First-principles data

With PBEsol, we obtain for AlPS2Se2 (space group P1) a unit-cell volume (Z = 1) of 142.6 Å³. Calculations on scheelite strontium tungsten oxide with BEEF-vdW yield a cell volume V (Z = 4) of 372.5 Å³. Calculations on KBiTi2Se6 (space group P4/mmm) with MACE-MPA-0 (machine-learned potential) yield a unit cell volume of 255.5 Å³ and a number of formula units Z of 1. Calculations on AlBAs2 (space group P-6m2) with r2SCAN+rVV10 yield a unit-cell volume of 95.43 Å³ and a number of atoms in the cell of 4. With HSE06, we obtain for trimagnesium dinitride (space group P4_2/nmc) a unit-cell volume (Z = 2) of 127.4 Å³. Calculations on Y2TlP3 (space group P-6m2) with PBEsol yield a unit cell volume of 135.4 Å³, a number of formula units Z of 1 and a volume per atom of 22.56 Å³. Calculations on CaFe2O4-type BaEr2O4 with HSE06 yield a unit cell volume of 422.8 Å³ and a number of formula units Z of 4. Calculations on TaMoB2 (space group Amm2) with HSE03 yield a unit-cell volume (Z = 2) of 85.39 Å³. Calculations on Cd6P3As (space group R-3m) with PBEsol yield a unit cell volume (hexagonal axes) of 714.9 Å³ and a number of atoms in the cell of 30. Calculations on cadmium dichloride (space group P-3m1) with LDA yield a unit cell volume of 68.69 Å³ and a number of formula units Z of 1. Calculations on K5Ag2Se2Cl3 (space group I4/mmm) with rev-vdW-DF2 yield a cell volume of 686.2 Å³ and a number of formula units Z of 2. With PET-OMAD-S (machine-learned potential), we obtain for zinc-blende aluminum monophosphide a cell volume V (Z = 4) of 163.7 Å³.